Simulation summary

formula & space group & theory & calculated bandgap [eV] \\
\hline
tetragonal Sc₂Rh₅ZnB₂ & P4/mbm & r2SCAN+rVV10 & 0.00 \\